orthorhombic SrSi6 (Cmcm, #63) by r²SCAN => plasma energy 4.7 eV, root mean square Fermi speed 0.79 ×10⁶ m/s, coupling weighted logarithmic mean phonon energy 19 meV, coupling weighted root mean square phonon energy 28 meV, lambda times mean square phonon energy 370 meV², phonon energy below which half of lambda lies 17 meV
rhombohedral ordered W0.25Mo0.75 (R-3m, #166) by r²SCAN => plasma energy (a) 8.1 eV, plasma energy (c) 8.2 eV